Simulation summary

Calculations on B2 Mn1 O5 Sr1 (Pbca, orthorhombic) with r2SCAN+U yield a magnitude of CQ(Mn) of 15.6 MHz and a highest pure quadrupole resonance frequency of manganese of 4.42 MHz.

With r2SCAN+rVV10, we obtain for O8 S1 V2 (Pnma, orthorhombic) a magnitude of CQ(S) of 13.5 MHz and a highest pure quadrupole resonance frequency of sulfur of 6.87 MHz.

With r2SCAN, we obtain for Cu4 Ga1 Ge3 La2 (P4̄m2, tetragonal) a magnitude of CQ(Ga) of 36.4 MHz and a highest pure quadrupole resonance frequency of gallium of 18.2 MHz.

Calculations on SbI2Cl (Imm2) with r2SCAN+rVV10 yield a magnitude of CQ(I) of 703 MHz, a highest pure quadrupole resonance frequency of iodine of 211 MHz, a Vzz(Cl) of 22.7 ×10²¹ V/m², an EFG asymmetry (Cl) of 0.01, a magnitude of CQ(Cl) of 44.9 MHz and a highest pure quadrupole resonance frequency of chlorine of 22.4 MHz.

Calculations on Al5 Ca1 Cu2 (Immm, orthorhombic) with r2SCAN yield a magnitude of CQ(Cu) of 1.45 MHz and a highest pure quadrupole resonance frequency of copper of 0.740 MHz.

With r2SCAN, we obtain for Al1 Cu1 Hf1 Ni1 (P6₃mc, hexagonal) a magnitude of CQ(Ni) of 0.993 MHz, a highest pure quadrupole resonance frequency of nickel of 0.497 MHz, a Vzz(Cu) of -0.91 ×10²¹ V/m², an EFG asymmetry (Cu) of 0.00, a magnitude of CQ(Cu) of 4.83 MHz and a highest pure quadrupole resonance frequency of copper of 2.41 MHz.

With r2SCAN+rVV10, we obtain for I2 Na1 (C2/c, monoclinic) a magnitude of CQ(I) of 1095 MHz and a highest pure quadrupole resonance frequency of iodine of 328 MHz.

Calculations on Rb3Cu2MnBr8 (P-3m1) with r2SCAN+U+rVV10 yield a magnitude of CQ(Mn) of 5.39 MHz and a highest pure quadrupole resonance frequency of manganese of 1.62 MHz.